{"formula": "D022 tantalum trialuminide", "xc": "EAM (force field)", "volume of the conventional unit cell [Å³]": 134.7, "number of atoms in the cell": 8}
{"formula": "InAl2Ga3Se5S", "sg": "Cm", "xc": "r2SCAN+D3(BJ)", "volume of the conventional unit cell [Å³]": 597.2, "number of atoms in the cell": 24}
{"formula": "Li2CdGeSe4", "sg": "I-4", "xc": "r2SCAN meta-GGA", "volume of the conventional unit cell [Å³]": 399.5, "number of formula units Z": 2}
{"formula": "Cr2SiOSe4", "sg": "R3m", "xc": "r2SCAN+rVV10", "volume of the conventional unit cell (hexagonal axes, Z = 30) [Å³]": 5095}
{"formula": "Sc2Zn5In", "sg": "Amm2", "xc": "r2SCAN meta-GGA", "volume of the conventional unit cell (16 atoms) [Å³]": 275.6}
{"formula": "SrCuH4", "sg": "I4/mcm", "xc": "DFT (PBEsol)", "volume of the conventional unit cell (Z = 4) [Å³]": 279.5, "volume per atom [Å³]": 11.65}
{"formula": "WO2 (tungsten dioxide)", "sg": "C2/c", "xc": "optPBE-vdW", "volume of the conventional unit cell [Å³]": 137.8, "number of atoms in the cell": 12}
{"formula": "Ge2SSe", "sg": "I41/amd", "xc": "WC", "volume of the conventional unit cell [Å³]": 324.9, "number of formula units Z": 4}
{"formula": "Sr2MgWO6 (strontium magnesium tungstate)", "sg": "P4/mcc", "xc": "PET-MAD-S 1.6 (machine-learned potential)", "volume of the conventional unit cell (20 atoms) [Å³]": 250.1}
{"formula": "zinc-blende AlP", "sg": "F-43m", "xc": "r2SCAN meta-GGA", "volume of the conventional unit cell [Å³]": 164.5, "number of formula units Z": 4}
{"formula": "AuSi", "sg": "Pnma", "xc": "r2SCAN meta-GGA", "volume of the conventional unit cell (Z = 4) [Å³]": 150.7}
{"formula": "Pt3TeS5", "sg": "Cm", "xc": "DFT-LDA", "volume of the conventional unit cell [Å³]": 332.8, "number of atoms in the cell": 18}
{"formula": "Na3Ba2SrP3", "sg": "Amm2", "xc": "DFT (PBEsol)", "volume of the conventional unit cell (Z = 2) [Å³]": 477.9}
{"formula": "Ti3Ni3GeSi2", "sg": "P-62m", "xc": "r2SCAN meta-GGA", "volume of the conventional unit cell [Å³]": 119.1, "number of atoms in the cell": 9}
{"formula": "AgScSe2", "sg": "I-42d", "xc": "HSE06 hybrid DFT", "volume of the conventional unit cell [Å³]": 447.4, "number of atoms in the cell": 16, "volume per atom [Å³]": 27.96}
{"formula": "CaCuBi", "sg": "P-62m", "xc": "r2SCAN+D3(BJ)-ATM", "volume of the conventional unit cell [Å³]": 208.5, "number of atoms in the cell": 9, "volume per atom [Å³]": 23.17}
{"formula": "Pd8GaSb2", "sg": "Immm", "xc": "r2SCAN meta-GGA", "volume of the conventional unit cell (22 atoms) [Å³]": 360.6}
{"formula": "Sr2VO3", "sg": "C2/m", "xc": "PET-OMat-S (machine-learned potential)", "volume of the conventional unit cell (Z = 2) [Å³]": 178.2}
{"formula": "ordered W0.125Mo0.875", "sg": "Fm-3m", "xc": "EAM (force field)", "volume of the conventional unit cell [Å³]": 555.7, "number of atoms in the cell": 32}
{"formula": "Cu3AgZn2Si2Te8", "sg": "C2", "xc": "HSE06 hybrid DFT", "volume of the conventional unit cell [Å³]": 884.8, "number of formula units Z": 2}
{"formula": "In(OH)3 (indium hydroxide)", "sg": "Cc", "xc": "DFT (PBEsol)", "volume of the conventional unit cell [Å³]": 237.4, "number of formula units Z": 4}
{"formula": "Ag3InSe2", "sg": "R32", "xc": "SevenNet-l3i5 (machine-learned potential)", "volume of the conventional unit cell (hexagonal axes, Z = 3) [Å³]": 405.6}
{"formula": "BaCdO2", "sg": "P3121", "xc": "r2SCAN+rVV10", "volume of the conventional unit cell (12 atoms) [Å³]": 231.7}
{"formula": "Na2Mg(CO3)2", "sg": "R-3", "xc": "vdW-DF2", "volume of the conventional unit cell (hexagonal axes) [Å³]": 359.4, "number of formula units Z": 3}